Simulation summary

Crystal & Symmetry & Method & Conventional cell volume [Å³] & Number of formula units Z \\
\hline
Cu2BeSiTe4 & I-42m & r2SCAN+rVV10 & 396.3 & 2 \\